- FeTa4V (No. 12): SevenNet-0 (machine-learned potential) unit cell volume (Z = 2) 194.7 Å³
- F4MnZn (No. 18): DFT-r2SCAN cell volume V (Z = 2) 144.7 Å³
- AlBRu (No. 63): DFT-r2SCAN unit-cell volume (Z = 4) 132.1 Å³
- O6Pb2TiZr (No. 225): DFT-PBE unit cell volume (40 atoms) 540.2 Å³, volume per atom 13.50 Å³